DFT results

| compound | symmetry | system | functional | remark | result |
|---|---|---|---|---|---|
| hexagonal Nb$_{5}$N$_{6}$(10$\bar{1}$0)/cubic zinc sulfide (100) interface | - | - | r2SCAN+rVV10 with HSE06 band edges | this method failed a lab check: a barrier's change between two metals on one substrate | Schottky barrier to the conduction band 1.19 eV; Schottky barrier to the valence band 2.22 eV |
| hexagonal Al$_{3}$Ir$_{2}$NiTi$_{3}$ | P$\bar{6}$2m, #189 | - | r²SCAN | - | mean net atomic charge of Ti from Bader analysis 1.46 e; mean net atomic charge of Ni from Bader analysis -3.12 e; mean net atomic charge of Ir from Bader analysis -2.97 e; mean net atomic charge of Al from Bader analysis 1.57 e |
| tetragonal SnIr$_{5}$Mg$_{2}$B$_{2}$ | P4/mbm, #127 | - | r²SCAN | - | plasma frequency ω$_{p}$ 3.73 eV; v$_{F}$,rms 7.58 ×10⁵ m/s; resistivity–mean free path product (ρλ) 28.2 ×10⁻¹⁶ Ω m²; plasma frequency along the direction where it is lowest 3.07 eV; max. plasma freq. 4.80 eV; ρ × λ (best axis) 17.7 ×10⁻¹⁶ Ω m² |
| rhombohedral ZnNaSH | R$\bar{3}$m, #166 | lattice fixed to that of NaZnSeH | r²SCAN | - | static dielectric constant 11.5 |
| Ca2AuAl3 | P63/mmc | - | r²SCAN | - | C$_{11}$ 137 GPa; C$_{12}$ 40.0 GPa; C$_{13}$ 35.5 GPa; C$_{33}$ 149 GPa; C$_{44}$ 52.2 GPa |
| tetragonal VCu$_{2}$AgSe$_{4}$ | P$\bar{4}$2m, #111 | temperature: 600, bands: hse06, carriers: holes, doping: 19 | phonons at Γ and the response to a field (r2SCAN) | - | ε$_{s}$ (AMSET input) 7.6; effective polar-optical-phonon (POP) energy 19 meV |
| orthorhombic Sn$_{4}$Y$_{3}$Ca$_{3}$ | Amm2, #38 | - | r²SCAN | - | Fermi-level density of states g(E$_{F}$) in the presence of SOC 0.51 per eV per atom |
| amorphous SiBGeO$_{x}$ (Si:B:Ge = 58:24:18) | - | - | r2SCAN+rVV10 | a learned potential made the glass; the cells have voids | harmonic phonon specific heat at 500 K 0.899 kJ/(kg K); harmonic phonon specific heat at 600 K 0.960 kJ/(kg K) |